Simulation summary

At the r²SCAN shifted to the HSE06 gap level, rhombohedral Pa2AmO7 (R-3m, No. 166) shows a theoretical onset above band gap of 0.28 eV, an onset of direct absorption at 10 per μm of 2.87 eV, a direct absorption at 589 nm of 0.00 per μm and an efficiency of an ideal solar cell 0.5 μm thick by direct absorption of 10.9 %. According to r²SCAN+rVV10 shifted to the HSE06 gap, I-Cu2WS4 (I-42m) has a theoretical onset above band gap of 0.36 eV, an onset of direct absorption at 10 per μm of 2.90 eV, a direct absorption at 589 nm of 0.00 per μm and an efficiency of an ideal solar cell 0.5 μm thick by direct absorption of 7.3 %. At the r²SCAN shifted to the HSE06 gap+SOC level, monoclinic ordered Cs1.5K0.5CdPb (Pm, No. 6) shows a theoretical onset above band gap of 0.28 eV, an onset of direct absorption at 10 per μm of 1.27 eV, a direct absorption at 589 nm of 59 per μm and an efficiency of an ideal solar cell 0.5 μm thick by direct absorption of 10.3 %. According to r²SCAN+rVV10 shifted to the HSE06 gap, orthorhombic Sr2MgAs2 (Ibam, No. 72) has a theoretical onset above band gap of 0.07 eV, an onset of direct absorption at 10 per μm of 2.66 eV, a direct absorption at 589 nm of 1.7 per μm and an efficiency of an ideal solar cell 0.5 μm thick by direct absorption of 22.0 %.